First-principles data

Within r²SCAN+rVV10, P (Cmce) is found to have an E<sub>exfol</sub> of 24.9 meV/Å², an E<sub>exfoliation</sub> of 92 meV per atom, a single-layer ionisation potential of 5.19 eV, an electron affinity (EA) of a single layer of 4.17 eV and a vertical distance between the top and bottom atoms of a layer of 2.09 Å.

tetragonal intermetallic PdPtNi<sub>2</sub> (P4/mmm) was studied in EAM (force field), where its softest optical mode frequency at q = 0 (negative if unstable) equals 119.7 cm^-1.

A neutral Zr-site vacancy (V<sub>Zr</sub>) in hexagonal zirconium manganese antimonide (Zr<sub>5</sub>MnSb<sub>3</sub>) (P-62m) (at (0.71, 0, 0.5), Wyckoff 3g, in the Zr-rich regime) was studied in DFT (r2SCAN), where its defect formation energy equals 1.05 eV.

monoclinic Sc<sub>6</sub>Ge<sub>2</sub>AsSe<sub>3</sub> (C2/m) was studied in DFT (r2SCAN), where its Sc–Ge nearest-neighbor distance equals 2.67 Å, its Sc–As nearest-neighbor distance equals 2.70 Å and its Sc–Se nearest-neighbor distance equals 2.80 Å.

trigonal intermetallic AgAuNiSn (P3m1) was studied in WC, where its electronic density of states near the Fermi level (within about 0.2 eV) equals 0.403 states/eV per atom and its average band velocity magnitude at E<sub>F</sub> equals 5.842 10⁵ m/s.

Within hybrid DFT (HSE06), Ti at the Ta position (Ti<sub>Ta</sub>) in fergusonite yttrium orthotantalate (C2/c) (remark: further charges may be stable) is found to have a (2+/+) defect level above the top of the valence band of 0.59 eV, a (2+/+) defect level below the bottom of the conduction band of 5.13 eV, a (+/−) defect level above the top of the valence band of 1.01 eV, a (+/−) defect level below the bottom of the conduction band of 4.71 eV, a (−/2−) defect level above the top of the valence band of 4.94 eV and a (−/2−) defect level below the bottom of the conduction band of 0.78 eV.

Within hybrid DFT (HSE06), C4H10O6Zn (C2/c) is found to have a computed min. direct gap of 6.98 eV and a computed band-gap energy (incl. SOC) of 6.97 eV.

Within r²SCAN shifted to the HSE06 gap, BaCaF4 (I41/amd) is found to have a long-wavelength refractive index of 1.49, an ε<sub>∞</sub> of 2.23, an index of refraction n for 589 nm light of 1.50, an optical birefringence (λ → ∞) of 0.004, a birefringence at a wavelength of 589 nm of 0.005 and an Abbe number of 95.